DFT results

compound, space group, method, states at the Fermi level [per eV per atom]
La₅Ru₂Sb, "I4/mcm, tetragonal", r2SCAN meta-GGA, 0.89